DFT results

Calculations on the lanthanum lutetium scandium oxide La2LuScO6 (#187) with GGA-PBEsol yield a unit cell volume (Z = 1) of 153.1 Å³ and a volume per atom of 15.31 Å³.
With PET-OMat-S (machine-learned potential), we obtain for SnGe3S6SeTe (#160) a unit-cell volume (hexagonal axes) of 813.1 Å³ and a number of formula units Z of 3.
With HSE, we obtain for Hf4CF3 (Pm-3m) a unit-cell volume of 108.1 Å³ and a number of atoms in the cell of 8.
With PET-OMAD-S (machine-learned potential), we obtain for TiNb7N8 (Cmmm) a cell volume (32 atoms) of 331.9 Å³ and a volume per atom of 10.37 Å³.
Calculations on MgTe (Fm-3m) with GGA-PBEsol yield a conventional cell volume (8 atoms) of 206.0 Å³.
Calculations on SrZnAl intermetallic (#64) with r²SCAN yield a unit-cell volume (Z = 8) of 626.6 Å³.
With GGA-PBEsol, we obtain for AuTi5N4 (P63/mmc) a volume of the conventional unit cell of 215.6 Å³ and a number of formula units Z of 2.
Calculations on Ti2AuCu intermetallic (#99) with GGA-PBEsol yield a volume of the conventional unit cell (Z = 1) of 60.38 Å³.